First-principles data

## Pb2Gd2O7 in Fd-3m
r2SCAN meta-GGA results
antiferromagnetic transition temperature: 0.32 K
mean-field estimate of the ordering temperature: 3.9 K
Weiss temperature θW: -12 K
total magnon bandwidth W_mag: 0.56 meV

## Sr2Rh3Zn in R-3m
r2SCAN meta-GGA results
remark: metallic, and in good metals electrons carry most of the heat
κe (Wiedemann–Franz, 300 K): 13 W/m-K
bulk/shear modulus ratio: 2.71
longitudinal speed of sound: 4.32 km s⁻¹
shear-wave speed cs: 2.15 km s⁻¹
vm: 2.41 km s⁻¹
Debye temperature TD: 269 K
κph,min: 0.67 W/m-K